Simulation summary

PBEsol+DMFT gives Ni3O8 [R-3, no. 148] a Sommerfeld parameter γ of 74.01 mJ/(mol K²).